{"formula": "La2SiO7C", "sg": "P-1", "xc": "r2SCAN", "optical permittivity ε_opt": 3.46, "ε_ion": 9.88, "refractive index (RI)": 1.86, "double refraction": 0.095, "reflectance in the transparent region below the gap": 0.090, "optical polarizability [Å³ per formula unit]": 15.2}
{"formula": "C24H26Co", "sg": "P-1", "xc": "r²SCAN+rVV10", "m_e* [m_e]": 6.10}
{"formula": "PH5I2", "sg": "Cm", "xc": "r²SCAN+rVV10", "E_above_hull [meV/atom]": 48, "E_coh per atom [eV/atom]": 2.33, "calculated density [g/cm^3]": 2.78, "SOC-corrected formation energy [eV/atom]": -0.059}
{"formula": "V2S9", "sg": "C2/c", "xc": "r²SCAN+rVV10", "E_above_hull [meV/atom]": 25, "E_coh per atom [eV/atom]": 3.99, "calculated density [g/cm^3]": 2.80}
{"formula": "ordered Mg2Ge0.5Si0.5", "sg": "P4/mmm", "xc": "r2SCAN", "K/μ": 1.13, "longitudinal sound velocity [km s⁻¹]": 6.96, "transverse sound velocity [km s⁻¹]": 4.43, "mean sound velocity v_m [km s⁻¹]": 4.87, "Θ_D [K]": 523, "theoretical minimum κ_L [W/(m K)]": 1.1}
{"formula": "PuSrTl2Se4", "sg": "P2/m", "xc": "r²SCAN+rVV10 shifted to the HSE06 gap", "long-wavelength index of refraction": 3.18, "optical permittivity ε_opt": 10.1, "n at 589 nm": 2.68, "optical birefringence (λ → ∞)": 0.504, "Δn(589 nm)": 0.576, "direct-transition absorption onset at α = 1 × 10⁴ cm⁻¹ [eV]": 0.61}
{"formula": "UCaLiBr6", "sg": "P-31c", "xc": "r²SCAN+U", "E_above_hull [meV/atom]": 37, "calculated density [g/cm^3]": 4.46}
{"formula": "cubic SnTiO3", "sg": "Pm-3m", "case": "started as Pm-3m", "xc": "r2SCAN", "remark": "doubtful: it includes the strain energy of another functional's geometry", "energy relative to the P4mm phase [meV/atom]": 116.2}
{"formula": "In2CuAgSe4", "sg": "I-4", "case": "positive charge carriers (holes)", "xc": "r²SCAN + SOC", "remark": "The undoped crystal's own electrons and holes change the coefficient by 10 μV/K or more up to 10¹⁸ per cm³ at 300 K, up to 10¹⁹ at 600 K and up to 10²⁰ at 900 K, and the second set's often at heavier doping and lower temperature too. Those values, of which some even have their sign reversed, hang on the gap, and on giving electrons and holes the same relaxation time. r2SCAN usually makes a gap too narrow. HSE06 gives these bands a gap of 0.77 eV", "maximum PF/τ at 300 K with a Seebeck coefficient of at least 100 μV/K in magnitude [×10¹⁰ W/(m K² s)]": 12}
{"formula": "potassium orthostannate", "sg": "P-1", "case": "H_i defect, in the growth that favours it most", "xc": "r²SCAN with HSE06 band edges", "remark": "further charges may be stable", "formation energy E_f of the defect with charge +1 for a Fermi level at the top of the valence band [eV]": -1.93, "formation energy E_f of the defect with charge -1 for a Fermi level at the top of the valence band [eV]": 4.84}
{"formula": "SnZr4Se5Te5", "sg": "P3m1", "case": "As_Te defect (site 5 of 5), 1 in 15", "xc": "HSE06+D3(BJ)", "N(E) within ~0.4 eV of E_F [states/eV per atom]": 0.167}
{"formula": "tetragonal yttrium disilicide", "xc": "r2SCAN", "a [Å]": 3.977, "lattice parameter c [Å]": 14.55, "calculated density [g/cm^3]": 4.186, "⟨d_NN⟩ [Å]": 2.582, "shortest distance between yttrium and a neighbouring atom [Å]": 3.057, "measured": "a = 4.04, c = 13.42 Å (alpha-ThSi2 type), density = 4.39 g/cm³ (tetragonal, theoretical density)"}
{"formula": "Cu4PdY", "sg": "F-43m", "xc": "r2SCAN", "CIELAB lightness L*": 76, "redness (a*)": 2, "b*": -5, "chroma C*": 5}
{"formula": "Ag2TcBr6", "sg": "R-3", "xc": "r²SCAN+rVV10", "mean Bader effective charge Q_B of Ag [e]": 0.54, "mean Bader effective charge Q_B of Tc [e]": 1.41, "mean Bader effective charge Q_B of Br [e]": -0.41}
{"formula": "Pb2AgCa", "sg": "P4/nmm", "xc": "SOGGA", "formation energy [eV/atom]": -0.27}
{"formula": "Al4LaCa", "sg": "F-43m", "xc": "LDA", "theoretical band gap [eV]": 0.00}
{"formula": "LaxBi1−xScO3 (x = 0.5)/KTaxNb1−xO3 (x = 0.75), coherently strained to (001)-oriented La0.5Bi0.5ScO3", "xc": "a dielectric-dependent hybrid + SOC", "VBM of the first layer relative to the second layer [eV]": 0.696, "theoretical E_g(first layer) [eV]": 3.841, "theoretical E_g(second layer) [eV]": 3.347}
{"formula": "Li2SrSiO4", "sg": "P3121", "xc": "r²SCAN+rVV10", "bulk elastic modulus [GPa]": 100}
{"formula": "NbAs(103) (I41md) deposited on LaAlO3(11-20) (R-3c)", "xc": "r²SCAN+rVV10", "remark": "this method failed a lab check: work of separation", "work of interfacial separation [J/m²]": 0.87}
{"formula": "1T-hafnium disulfide", "xc": "optB88-vdW", "C33 [GPa]": 42.54, "C44 [GPa]": 10.80, "VRH Poisson's ratio": 0.228}
{"formula": "VCaSi2O6", "sg": "C2/c", "xc": "r²SCAN+U", "net magnetization [μ_B/atom]": 0.00}
{"formula": "non-crystalline Si44C26O6H24 (density 2.116 g/cm³)", "xc": "r²SCAN+rVV10", "remark": "a learned potential made the glass; this method failed its lab check; its conductivities tend to be low", "vibrational thermal conductivity at 100 K in the Allen–Feldman model [W/(m K)]": 0.292, "vibrational thermal conductivity at 150 K in the Allen–Feldman model [W/(m K)]": 0.422, "vibrational thermal conductivity at 200 K in the Allen–Feldman model [W/(m K)]": 0.513, "vibrational thermal conductivity at 250 K in the Allen–Feldman model [W/(m K)]": 0.578, "vibrational thermal conductivity at 400 K in the Allen–Feldman model [W/(m K)]": 0.686, "vibrational thermal conductivity at 500 K in the Allen–Feldman model [W/(m K)]": 0.721}
{"formula": "PbK2RbCl5", "sg": "Immm", "xc": "HSE06", "theoretical band gap [eV]": 3.98}
{"formula": "Mg2P2Se6", "sg": "R-3", "case": "V_Se defect, in the growth that favours it most", "xc": "r²SCAN+rVV10 with HSE06 band edges", "remark": "further charges may be stable", "formation energy E_f of the defect with charge 0 for a Fermi level at the top of the valence band [eV]": 1.01}